GGA-PBEsol run on SbRhF6 (R-3) finished: elastic constant C13 = 18.02 GPa, elastic constant C33 = 54.56 GPa, elastic constant C44 = 35.04 GPa, Poisson's ratio (Hill average) = 0.090, longitudinal speed of sound in a polycrystal = 2.884 km/s, transverse speed of sound in a polycrystal = 1.936 km/s
GGA-PBEsol run on cubic Ba₂TiSnO₆ (Fm3̄m) (remark: without LO-TO splitting) finished: highest zone-center phonon frequency = 751 cm-1
r²SCAN run on monoclinic La₇NiRh₄ (Cm) finished: shear modulus = 14.6 GPa, Young's modulus = 40.3 GPa, Poisson ratio = 0.38, density = 7.25 g/cm³, hydrostatic bulk modulus = 55.7 GPa, universal anisotropy index = 1.5
r²SCAN run on cubic HfOsCoGa (F4̄3m), fixed HfFeCoGa cell finished: lowest optical phonon at the zone centre (negative if imaginary) = 215.4 cm⁻¹
r²SCAN run on orthorhombic LaAuZn (Pnma) finished: interband ε2 (0.5 eV) = 112, interband ε2 (0.75 eV) = 79, interband ε2 (1 eV) = 46, interband ε2 (1.25 eV) = 28, interband ε2 (1.5 eV) = 19, interband ε2 (2 eV) = 13
r²SCAN run on trigonal AlSnO₃ (P3̄1m), calculated at 600 K finished: frequency below which heat is carried (50%) = 58 cm-1, frequency below which heat is carried (90%) = 222 cm-1
r²SCAN run on Bi3Ru3O11 (Pn-3) finished: nearest neighbours (Ru–O) = 1.96 Å, nearest neighbours (Bi–O) = 2.24 Å
r²SCAN+rVV10 run on TiAl(101) on a TiAl₃(112) substrate finished: work of separation = 3.85 J/m², shortest distance across = 2.72 Å, contact potential = 0.134 eV
r²SCAN run on monoclinic Ba₈AuSn₂ (C2/m) finished: field gradient Vzz (Sn) = -5.67 ×10²¹ V/m², field gradient's asymmetry (Sn) = 0.92
r²SCAN + spin-orbit coupling run on K2RuONBr5 (Pnma) finished: valence spin splitting = 0.00 meV, valence spin splitting coefficient α = 0.00 eV Å, conduction spin splitting = 0.00 meV, conduction spin splitting coefficient α = 0.00 eV Å
r²SCAN run on tetragonal Sc₂Fe (I4/mmm) finished: formation energy = 0.03 eV/atom
HSE run on MgGaN (P4/nmm) finished: density of states within about 0.4 eV of the Fermi level = 0.056 states/eV per atom
AMSET (r²SCAN's bands fitted to HSE06's, with spin-orbit coupling) run on ZnGeN2 (I-42d), temperature: 300, bands: hse06, carriers: holes, doping: 19 finished: mobility of holes at 300 K by AMSET = 134 cm²/(V s), mobility of holes at 300 K by AMSET along the second-best axis = 108 cm²/(V s), share of polar phonons in the pure crystal's scattering of holes at 300 K = 87 %, rate at which polar phonons scatter holes in the pure crystal at 300 K = 13.4 per ps, mobility with 10¹⁹ holes per cm³ at 300 K by AMSET = 49 cm²/(V s), conductivity with 10¹⁹ holes per cm³ at 300 K by AMSET = 79 S/cm
r²SCAN run on LiNbO3-type MgSnO₃, calculated at 300 K finished: lattice thermal conductivity within one 100 nm grain (a) = 8.4 W/(m K), lattice thermal conductivity within one 100 nm grain (b) = 8.4 W/(m K), lattice thermal conductivity within one 100 nm grain (c) = 9.8 W/(m K)
r²SCAN with HSE06 band edges run on tetragonal ordered CuIn₀.₅Al₀.₅S₂ (I4̄2m), fluorine substituting for sulfur finished: transition level above valence band (+1/0) = 1.17 eV, transition level below conduction band (+1/0) = 0.59 eV, transition level above valence band (0/-1) = 1.24 eV, transition level below conduction band (0/-1) = 0.52 eV
r²SCAN+rVV10 run on In(101)/B-terminated ScB₂(112̄1) finished: work of separation = 1.90 J/m², work of adhesion (at most twice the metal's surface energy) = 1.03 J/m², contact angle = 0 degrees, spacing = 1.87 Å
r²SCAN run on tetragonal Ni₂Rh₄IrPt (P4/mmm) finished: plasma frequency = 5.38 eV, rms Fermi velocity = 3.46 ×10⁵ m/s, resistivity times mean free path = 6.93 ×10⁻¹⁶ Ω m², lowest plasma frequency = 4.31 eV, highest plasma frequency = 5.84 eV, resistivity times mean free path along best axis = 6.06 ×10⁻¹⁶ Ω m²
PET-OMat-S (machine-learned potential) run on tetragonal ScHfCu₂ (I4/mmm) finished: shear modulus (Hill average) = 42.24 GPa, Young's modulus (Hill average) = 112.1 GPa, elastic constant C11 = 171.2 GPa, elastic constant C12 = 63.65 GPa, elastic constant C13 = 88.08 GPa, elastic constant C33 = 147.2 GPa
r²SCAN + spin-orbit coupling run on tetragonal CuInTe₂ (I4̄2d), hole carriers (remark: The undoped crystal's own electrons and holes change the coefficient by 10 μV/K or more up to 10¹⁸ per cm³ at 600 K and up to 10¹⁹ at 900 K, and the second set's often at heavier doping and lower temperature too. Those values, of which some even have their sign reversed, hang on the gap, and on giving electrons and holes the same relaxation time. r2SCAN usually makes a gap too narrow. HSE06 gives these bands a gap of 0.80 eV) finished: Seebeck coefficient at 600 K (doping 1e+18 per cm³) = 172 μV/K, Seebeck coefficient at 600 K (doping 1e+19 per cm³) = 338 μV/K, Seebeck coefficient at 600 K (doping 1e+20 per cm³) = 167 μV/K, Seebeck coefficient at 600 K (doping 1e+21 per cm³) = 67 μV/K
r²SCAN + spin-orbit coupling run on monoclinic K₂SrThTe₄ (P2/m) finished: valence spin splitting = 0.00 meV, valence spin splitting coefficient α = 0.00 eV Å, conduction spin splitting = 0.00 meV, conduction spin splitting coefficient α = 0.00 eV Å
r²SCAN run on triclinic IrP₂O₇ (P1̄), calculated at 600 K finished: lattice thermal conductivity within one 100 nm grain (a) = 3.1 W/(m K), lattice thermal conductivity within one 100 nm grain (b) = 2.5 W/(m K), lattice thermal conductivity within one 100 nm grain (c) = 2.5 W/(m K)
r²SCAN run on orthorhombic Fe₆IrPt₅ (Immm) finished: net magnetic moment = 0.00 μB/atom
r²SCAN run on TiZn2Sn (P4/mmm) finished: reflectance (450 nm) = 49 %, reflectance (550 nm) = 49 %, reflectance (633 nm) = 51 %, reflectance (650 nm) = 51 %
r²SCAN+U run on FeAl(BO3)2 (R-3) finished: energy above hull = 5 meV/atom, density = 3.93 g/cm³